Calculations on TaW intermetallic [Fd-3m] with r2SCAN yield a plasma frequency of 7.86 eV, a root-mean-square Fermi velocity of 7.39 ×10⁵ m/s and an interconnect figure of merit ρλ of 6.43 ×10⁻¹⁶ Ω m².
With r2SCAN, we obtain for SrMg11Rh intermetallic [C2/m] a plasma frequency of 4.00 eV, a root-mean-square Fermi velocity of 5.11 ×10⁵ m/s, an interconnect figure of merit ρλ of 17.5 ×10⁻¹⁶ Ω m², a minimum plasma frequency of 3.59 eV, an ωp,max of 4.36 eV and a ρ × λ (best axis) of 15.7 ×10⁻¹⁶ Ω m².
Calculations on lanthanum gold nitride (La6AuN) [R-3] with r2SCAN yield a plasma frequency of 1.82 eV, a root-mean-square Fermi velocity of 2.47 ×10⁵ m/s, an interconnect figure of merit ρλ of 39.9 ×10⁻¹⁶ Ω m², a minimum plasma frequency of 1.73 eV, an ωp,max of 1.98 eV and a ρ × λ (best axis) of 35.4 ×10⁻¹⁶ Ω m².
With r2SCAN, we obtain for scandium platinum silicide (ScPtSi) [Pnma] a plasma frequency of 3.87 eV, a root-mean-square Fermi velocity of 5.17 ×10⁵ m/s, an interconnect figure of merit ρλ of 17.8 ×10⁻¹⁶ Ω m², a minimum plasma frequency of 3.02 eV, an ωp,max of 5.10 eV and a ρ × λ (best axis) of 10.1 ×10⁻¹⁶ Ω m².
With r2SCAN+rVV10, we obtain for RbPu3I8 [R-3m] a plasma frequency of 0.33 eV, a root-mean-square Fermi velocity of 0.35 ×10⁵ m/s, an interconnect figure of merit ρλ of 173 ×10⁻¹⁶ Ω m², a minimum plasma frequency of 0.11 eV, an ωp,max of 0.40 eV and a ρ × λ (best axis) of 122 ×10⁻¹⁶ Ω m².
Calculations on ZrFe4In [F-43m] with r2SCAN yield a plasma frequency of 2.81 eV, a root-mean-square Fermi velocity of 2.13 ×10⁵ m/s, an interconnect figure of merit ρλ of 16.3 ×10⁻¹⁶ Ω m² and a degree of spin polarization of the current of 39 %.
Calculations on calcium platinum copper antimonide (Ca2Pt3CuSb4) [P-4m2] with r2SCAN yield a plasma frequency of 4.04 eV, a root-mean-square Fermi velocity of 6.89 ×10⁵ m/s, an interconnect figure of merit ρλ of 22.4 ×10⁻¹⁶ Ω m², a minimum plasma frequency of 3.41 eV, an ωp,max of 4.32 eV and a ρ × λ (best axis) of 19.3 ×10⁻¹⁶ Ω m².
With r2SCAN, we obtain for YMgIn intermetallic [P6_3/mmc] a plasma frequency of 3.10 eV, a root-mean-square Fermi velocity of 7.14 ×10⁵ m/s, an interconnect figure of merit ρλ of 38.5 ×10⁻¹⁶ Ω m², a minimum plasma frequency of 2.81 eV, an ωp,max of 3.62 eV and a ρ × λ (best axis) of 29.2 ×10⁻¹⁶ Ω m².
Calculations on CrPd6Cu2 [C2/m] with r2SCAN yield a plasma frequency of 2.76 eV, a root-mean-square Fermi velocity of 2.13 ×10⁵ m/s, an interconnect figure of merit ρλ of 16.9 ×10⁻¹⁶ Ω m², a minimum plasma frequency of 2.25 eV, an ωp,max of 3.01 eV and a ρ × λ (best axis) of 13.9 ×10⁻¹⁶ Ω m².
Calculations on Hf2V4Ga3N3 [C2/c] with r2SCAN yield a plasma frequency of 1.70 eV, a root-mean-square Fermi velocity of 1.84 ×10⁵ m/s, an interconnect figure of merit ρλ of 35.9 ×10⁻¹⁶ Ω m², a minimum plasma frequency of 1.02 eV, an ωp,max of 2.03 eV and a ρ × λ (best axis) of 25.9 ×10⁻¹⁶ Ω m².
Calculations on Y2ScSn2 intermetallic [P4/mbm] with r2SCAN yield a plasma frequency of 2.62 eV, a root-mean-square Fermi velocity of 3.05 ×10⁵ m/s, an interconnect figure of merit ρλ of 23.9 ×10⁻¹⁶ Ω m², a minimum plasma frequency of 1.69 eV, an ωp,max of 2.98 eV and a ρ × λ (best axis) of 18.8 ×10⁻¹⁶ Ω m².
Calculations on lanthanum ruthenium iridium germanide (La2RuIrGe4) [Amm2] with r2SCAN yield a plasma frequency of 4.14 eV, a root-mean-square Fermi velocity of 4.94 ×10⁵ m/s, an interconnect figure of merit ρλ of 15.2 ×10⁻¹⁶ Ω m², a minimum plasma frequency of 2.41 eV, an ωp,max of 4.92 eV and a ρ × λ (best axis) of 10.8 ×10⁻¹⁶ Ω m².
Calculations on magnesium platinum zinc silicide (Mg2Pt4ZnSi3) [P-4m2] with r2SCAN yield a plasma frequency of 4.35 eV, a root-mean-square Fermi velocity of 5.86 ×10⁵ m/s, an interconnect figure of merit ρλ of 16.1 ×10⁻¹⁶ Ω m², a minimum plasma frequency of 3.79 eV, an ωp,max of 4.60 eV and a ρ × λ (best axis) of 14.6 ×10⁻¹⁶ Ω m².
With r2SCAN, we obtain for Fe4Zn5 [I4/mmm] a plasma frequency of 6.35 eV, a root-mean-square Fermi velocity of 7.04 ×10⁵ m/s, an interconnect figure of merit ρλ of 10.4 ×10⁻¹⁶ Ω m², a minimum plasma frequency of 6.25 eV, an ωp,max of 6.53 eV and a ρ × λ (best axis) of 7.94 ×10⁻¹⁶ Ω m².
Calculations on CaY2ScCo intermetallic [P4/mmm] with r2SCAN yield a plasma frequency of 2.12 eV, a root-mean-square Fermi velocity of 2.17 ×10⁵ m/s, an interconnect figure of merit ρλ of 27.2 ×10⁻¹⁶ Ω m², a minimum plasma frequency of 2.02 eV, an ωp,max of 2.31 eV and a ρ × λ (best axis) of 23.8 ×10⁻¹⁶ Ω m².
With r2SCAN, we obtain for magnesium cobalt boride (MgCoB4) [Pbam] a plasma frequency of 2.13 eV, a root-mean-square Fermi velocity of 3.62 ×10⁵ m/s, an interconnect figure of merit ρλ of 41.7 ×10⁻¹⁶ Ω m², a minimum plasma frequency of 1.61 eV, an ωp,max of 2.45 eV and a ρ × λ (best axis) of 34.0 ×10⁻¹⁶ Ω m².
Calculations on barium gallium iodide (Ba5GaI5) [C2/m] with r2SCAN+rVV10 yield a plasma frequency of 0.62 eV, a root-mean-square Fermi velocity of 1.91 ×10⁵ m/s, an interconnect figure of merit ρλ of 271 ×10⁻¹⁶ Ω m², a minimum plasma frequency of 0.56 eV, an ωp,max of 0.67 eV and a ρ × λ (best axis) of 229 ×10⁻¹⁶ Ω m².
With r2SCAN, we obtain for Co2TaGa [Fm-3m] a plasma frequency of 3.27 eV, a root-mean-square Fermi velocity of 5.37 ×10⁵ m/s, an interconnect figure of merit ρλ of 25.1 ×10⁻¹⁶ Ω m² and a degree of spin polarization of the current of 100 %.
With r2SCAN+U, we obtain for cerium plutonium oxide (Ce6PuO12) [R-3] a plasma frequency of 0.27 eV, a root-mean-square Fermi velocity of 0.15 ×10⁵ m/s, an interconnect figure of merit ρλ of 114 ×10⁻¹⁶ Ω m², a minimum plasma frequency of 0.26 eV, an ωp,max of 0.28 eV and a ρ × λ (best axis) of 114 ×10⁻¹⁶ Ω m².
With r2SCAN, we obtain for scandium zirconium platinum silicide (ScZrPt4Si2) [Amm2] a plasma frequency of 3.24 eV, a root-mean-square Fermi velocity of 4.78 ×10⁵ m/s, an interconnect figure of merit ρλ of 23.9 ×10⁻¹⁶ Ω m², a minimum plasma frequency of 2.25 eV, an ωp,max of 3.97 eV and a ρ × λ (best axis) of 18.4 ×10⁻¹⁶ Ω m².
With r2SCAN, we obtain for Rh5Ir4 intermetallic [I4/mmm] a plasma frequency of 7.81 eV, a root-mean-square Fermi velocity of 5.68 ×10⁵ m/s, an interconnect figure of merit ρλ of 4.95 ×10⁻¹⁶ Ω m², a minimum plasma frequency of 7.77 eV, an ωp,max of 7.89 eV and a ρ × λ (best axis) of 4.72 ×10⁻¹⁶ Ω m².
With r2SCAN, we obtain for Y3Mg3Cu2Au intermetallic [P-62m] a plasma frequency of 3.65 eV, a root-mean-square Fermi velocity of 3.86 ×10⁵ m/s, an interconnect figure of merit ρλ of 15.7 ×10⁻¹⁶ Ω m², a minimum plasma frequency of 2.98 eV, an ωp,max of 4.72 eV and a ρ × λ (best axis) of 9.00 ×10⁻¹⁶ Ω m².
With r2SCAN, we obtain for LaRhCu intermetallic [P-6m2] a plasma frequency of 3.73 eV, a root-mean-square Fermi velocity of 4.49 ×10⁵ m/s, an interconnect figure of merit ρλ of 16.3 ×10⁻¹⁶ Ω m², a minimum plasma frequency of 3.14 eV, an ωp,max of 3.99 eV and a ρ × λ (best axis) of 13.6 ×10⁻¹⁶ Ω m².
With r2SCAN, we obtain for Mg6Zn5Sn intermetallic [Immm] a plasma frequency of 7.88 eV, a root-mean-square Fermi velocity of 11.5 ×10⁵ m/s, an interconnect figure of merit ρλ of 9.60 ×10⁻¹⁶ Ω m², a minimum plasma frequency of 7.42 eV, an ωp,max of 8.25 eV and a ρ × λ (best axis) of 8.83 ×10⁻¹⁶ Ω m².